At the r2SCAN level, Y2NiRh (space group Amm2) shows a plasma frequency of 3.94 eV, a rms Fermi velocity of 4.82 ×10⁵ m/s, a resistivity times mean free path of 15.9 ×10⁻¹⁶ Ω m², a lowest plasma frequency of 3.31 eV, a highest plasma frequency of 4.34 eV and a resistivity times mean free path along best axis of 13.6 ×10⁻¹⁶ Ω m².
At the r2SCAN level, LaMgAg4Al2 (space group R-3m) shows a reflectance (450 nm) of 46 %, a reflectance (550 nm) of 56 %, a reflectance (633 nm) of 59 % and a reflectance (650 nm) of 62 %.
According to r2SCAN shifted to the HSE06 gap, GaGe4V20S40 (space group I-4) has a refractive index at 589 nm (across c) of 3.36 and a refractive index at 589 nm (along c) of 3.34.
According to HISS, AuIrO2 (space group P6_3/mmc) (lattice parameters set to AuAlO2 values) (remark: without LO-TO splitting) has a top optical phonon of 844 cm-1.
According to vdW-DF-C09, Bi4SeS3Cl4 (space group Pm) has a mean electron mass of 0.40 m_e.
According to HSE06, LaScPt2Zn (space group I-4m2) (-1.5% biaxial strain in the (001) plane) has a lowest optical phonon at the zone centre (negative if imaginary) of 73.74 cm⁻¹.
At the r2SCAN level, HgCd4O5 (space group C2/m) shows an energy of formation of -1.0 eV/atom.
At the r2SCAN level, AlGa3P4 (space group P3m1) (shear strain of +5.4% between the [0001] and [1-100] directions) shows an energy relative to the unstrained cell of 8.263 meV/atom and a shear stress of 2.401 GPa.